First-principles data

cubic CaSn2 (space group Fd-3m) | DFT-LDA | cell volume (24 atoms) 648.5 Å³ | volume per atom 27.02 Å³
LiCaPtSb (space group F-43m) | DFT (PBE) | unit cell volume 333.9 Å³ | number of formula units Z 4
tetragonal GaAl2P2Sb (space group I-4m2) | DFT (r2SCAN) | volume of the conventional unit cell (12 atoms) 277.9 Å³ | volume per atom 23.16 Å³
SiC (space group P63/mmc) | DFT (PBEsol) | cell volume (Z = 2) 33.35 Å³